First-principles data

compound; space group; method; rms displacement at 298 K (Ge, a) [Å]; rms displacement at 298 K (Ge, b) [Å]; rms displacement at 298 K (Ge, c) [Å]; rms displacement at 298 K (N, a) [Å]; rms displacement at 298 K (N, b) [Å]; rms displacement at 298 K (N, c) [Å]
BaY2GeN4; Cmcm; r²SCAN; 0.063; 0.058; 0.052; 0.073; 0.076; 0.081